First-principles data

Compound & Space group & Method & Cell volume [Å³] & Number of formula units Z & Volume per atom [Å³] \\
\hline
Ga2SSe2 & I4_1md, #109 & DFT (LDA) & 525.6 & 4 & 26.28 \\